DFT results

tetragonal Ba<sub>3</sub>GaS<sub>4</sub>Cl (I4/mcm, #140) by r²SCAN+rVV10 → unit-cell volume 958.3 Å³, number of formula units Z 4
MgScCuZn (P4/nmm) by DFT-PBEsol → unit-cell volume (Z = 2) 134.2 Å³, volume per atom 16.78 Å³
orthorhombic Ti<sub>3</sub>Mo<sub>3</sub>B<sub>4</sub> (Amm2, #38) by DFT-r2SCAN → conventional cell volume (20 atoms) 225.8 Å³
monoclinic barium carbonate (BaCO<sub>3</sub>) (C2/m, #12) by DFT-HSE06 → volume of the conventional unit cell 316.5 Å³, number of atoms in the cell 20, volume per atom 15.82 Å³
MoS3 (P4/ncc) by HSE06+D3 → unit cell volume (16 atoms) 381.3 Å³
hexagonal IrAg (P-6m2, #187) by DFT-PBE → cell volume V (2 atoms) 31.88 Å³, volume per atom 15.94 Å³
hexagonal Ti<sub>6</sub>GaSn<sub>2</sub> (P-62m, #189) by r²SCAN+SOC → unit cell volume 163.2 Å³, number of formula units Z 1
rhombohedral BaCaPt<sub>3</sub>O<sub>8</sub> (R3m, #160) by SevenNet-0 (machine-learned potential) → cell volume V (hexagonal axes, Z = 3) 576.1 Å³
triclinic InAu<sub>2</sub>Bi (P1, #1) by DFT-r2SCAN → unit cell volume 91.90 Å³, number of formula units Z 1, volume per atom 22.98 Å³
hexagonal Hf<sub>2</sub>Al (P6<sub>3</sub>/mmc, #194) by PET-OMAD-S (machine-learned potential) → cell volume V (6 atoms) 116.3 Å³
C40 VSi2 (P6222) by DFT-HSE06 → unit-cell volume 111.3 Å³, number of atoms in the cell 9
orthorhombic Cs<sub>3</sub>AuSi<sub>4</sub> (Pmmn, #59) by DFT-HSE06 → unit cell volume (16 atoms) 571.5 Å³
cubic BaPdIn (P2<sub>1</sub>3, #198) by DFT-PBEsol → unit-cell volume 363.9 Å³, number of atoms in the cell 12
triclinic CuMnO<sub>2</sub> (P-1, #2) by DFT-PBEsol → volume of the unit cell 44.66 Å³, number of atoms in the cell 4
NaCuSe (P4/nmm) by PET-MAD-S 1.6 (machine-learned potential) → unit cell volume (6 atoms) 111.5 Å³
rhombohedral KLiCo<sub>2</sub>O<sub>4</sub> (R-3m, #166) by r²SCAN+rVV10 → conventional cell volume (hexagonal axes) 223.7 Å³, number of formula units Z 3, volume per atom 9.320 Å³
orthorhombic chlorogermane (GeH<sub>3</sub>Cl) (Cmc2<sub>1</sub>, #36) by rev-vdW-DF2 → unit-cell volume (20 atoms) 318.4 Å³
orthorhombic CsKPt<sub>3</sub>Se<sub>4</sub> (Fmm2, #42) by rev-vdW-DF2 (remark: doubtful: it relaxed to a cell whose proportions differ from the given one's by over 8%) → volume of the unit cell (Z = 4) 1014 Å³
monoclinic Pd<sub>2</sub>Pt<sub>3</sub>Sn<sub>2</sub> (C2/m, #12) by DFT-r2SCAN → volume of the conventional unit cell (14 atoms) 246.1 Å³, volume per atom 17.58 Å³
orthorhombic Th<sub>2</sub>NbN<sub>3</sub> (Immm, #71) by DFT-r2SCAN → volume of the unit cell 187.2 Å³, number of atoms in the cell 12, volume per atom 15.60 Å³
LiRuWO6 (P-31c) by DFT-r2SCAN → volume of the conventional unit cell (Z = 2) 183.1 Å³
tetragonal TaRhNi<sub>2</sub> (P4/mmm, #123) by PET-OMat-S (machine-learned potential) → unit cell volume 52.83 Å³, number of atoms in the cell 4, volume per atom 13.21 Å³
Co6NiAgCu4 (Cm) by DFT-r2SCAN → unit cell volume 279.6 Å³, number of formula units Z 2
cubic Cs<sub>2</sub>CuInCl<sub>6</sub> (Fm-3m, #225) by DFT-PBEsol → cell volume V (40 atoms) 1031 Å³, volume per atom 25.77 Å³